| Formula | Symmetry | Functional | Remark | Result |
|---|---|---|---|---|
| CuHg2InTe4 | Cm | MACE-MPA-0 (machine-learned potential) | - | unit cell volume (16 atoms) 545.3 Å³; volume per atom 34.08 Å³ |
| Pt7Ag6 | R-3m | EAM (force field) | - | unit cell volume (hexagonal axes, 39 atoms) 629.0 Å³ |
| MgMnN2 | I4_1/amd | r²SCAN | - | unit cell volume (16 atoms) 146.9 Å³; volume per atom 9.180 Å³ |
| Sr2CrCl6 | C2/m | r2SCAN+rVV10 | - | unit cell volume (18 atoms) 477.7 Å³ |
| LiMg2AlSe4 | I-4 | PET-MAD-S 1.6 (machine-learned potential) | - | unit cell volume (16 atoms) 394.0 Å³ |
| SnSe2 | I-42d | PET-OMat-S (machine-learned potential) | doubtful: it relaxed to a cell whose proportions differ from the given one's by over 8% | unit cell volume 414.4 Å³; number of atoms in the cell 12 |
| K3Fe8F24 | C2 | r2SCAN+U+rVV10 | - | unit cell volume (Z = 2) 1098 Å³ |
| Hf3Ni2IrCu3Al3 | Imm2 | GGA-PBEsol | - | unit cell volume 345.1 Å³; number of formula units Z 2 |